{"formula": "HgCdIn2", "sg": "P4/mmm", "xc": "DFT (r2SCAN)", "net moment [μB/formula unit]": 0.00}
{"formula": "cubic strontium ferrate(IV)", "xc": "DFT (r2SCAN)", "net moment [μB/formula unit]": 3.92}
{"formula": "Sc4Ir7Ge6", "sg": "Im-3m", "xc": "DFT (r2SCAN)", "net moment [μB/formula unit]": 0.00}
{"formula": "Sc6UN8", "sg": "Fm-3m", "xc": "DFT (r2SCAN)", "net moment [μB/formula unit]": 0.00}
{"formula": "TaNS", "sg": "Pmmn", "xc": "DFT (r2SCAN)", "net moment [μB/formula unit]": 0.00}
{"formula": "Np2AuSb4", "sg": "P-4m2", "xc": "r2SCAN+rVV10", "net moment [μB/formula unit]": 0.00}
{"formula": "Ba3AlO4F", "sg": "I4/mcm", "xc": "DFT (r2SCAN)", "net moment [μB/formula unit]": 0.00}
{"formula": "Li25PdTe13", "sg": "Pmmm", "xc": "DFT (r2SCAN)", "net moment [μB/formula unit]": 0.00}
{"formula": "TaCo2Al5", "sg": "I4/mmm", "xc": "DFT (r2SCAN)", "net moment [μB/formula unit]": 0.00}
{"formula": "Sc2WO6", "sg": "P42/mnm", "xc": "DFT (r2SCAN)", "net moment [μB/formula unit]": 0.00}
{"formula": "InGa3Te4", "sg": "I422", "xc": "DFT (PBEsol)", "net moment [μB/formula unit]": 0.00}
{"formula": "TlPa2Cl8", "sg": "P-1", "xc": "r2SCAN+rVV10", "net moment [μB/formula unit]": 3.00}
{"formula": "CdTi(BO3)2", "sg": "R-3", "xc": "DFT (r2SCAN)", "net moment [μB/formula unit]": 0.00}
{"formula": "Li6Ca3Mg2O8", "sg": "R3m", "xc": "DFT (r2SCAN)", "net moment [μB/formula unit]": 0.00}
{"formula": "Na2C13(BH4)", "sg": "P3", "xc": "optB86b-vdW", "net moment [μB/formula unit]": 0.00}
{"formula": "Zn3CoTaN4", "sg": "P-1", "xc": "DFT (r2SCAN)", "remark": "the magnetic order is undecided", "net moment [μB/formula unit]": 2.00}
{"formula": "RhPtAg2Cd4", "sg": "P4/mmm", "xc": "r2SCAN+rVV10", "net moment [μB/formula unit]": 0.00}
{"formula": "La4Ru2I", "sg": "R-3m", "xc": "r2SCAN+rVV10", "net moment [μB/formula unit]": 0.00}
{"formula": "IrV5Te12", "sg": "Cm", "xc": "r2SCAN+rVV10", "net moment [μB/formula unit]": 6.39}
{"formula": "MnNi6Al", "sg": "P4/mmm", "xc": "DFT (r2SCAN)", "net moment [μB/formula unit]": 6.5}
{"formula": "Tc2OsC", "sg": "P-3m1", "xc": "DFT (r2SCAN)", "net moment [μB/formula unit]": 0.00}
{"formula": "SrLa4Al6O16", "sg": "Pm", "xc": "DFT (r2SCAN)", "net moment [μB/formula unit]": 0.00}
{"formula": "SrTiAsF", "sg": "P4/nmm", "xc": "r2SCAN+U", "remark": "the magnetic order is undecided", "net moment [μB/formula unit]": 2.0}
{"formula": "Ba3Hf3Si2O13", "sg": "P-62m", "xc": "DFT (r2SCAN)", "net moment [μB/formula unit]": 0.00}